formula; space group; system; method; mean distance to the closest neighbouring atom [Å]; slab thickness d between the centres of the outermost atoms [Å]; shortest interatomic contact [Å]
Sc3MnC3; Cmcm; (001)-oriented surface, d_slab = 4.7 Å; r²SCAN; 1.980; 2.450; 1.769
Ta2MoCo; P4/mmm; (110)-oriented surface, d_slab = 6.7 Å; r²SCAN; 2.617; 4.456; 2.485
NbRuNiAl; I-4m2; (100)-oriented surface, d_slab = 4.0 Å; r²SCAN; 2.417; 2.162; 2.334
vanadium(II) sulfide; Pnma; (010)-oriented surface, d_slab = 4.7 Å; r²SCAN; 2.257; 3.630; 2.199